Simulation summary

[PET-MAD, quasi-harmonic to first order, at constant pressure (on a structure that the potential relaxed and DFT didn't)] Zr5Ga2Si (Cmcm): Cp at 300 K (MLIP) = 188.8 J/(mol K)
[PET-OMAD, quasi-harmonic to first order, at constant pressure (on a structure that the potential relaxed and DFT didn't)] Nb2MoAl (Fm-3m, #225): Cp at 300 K (MLIP) = 94.4 J/(mol K)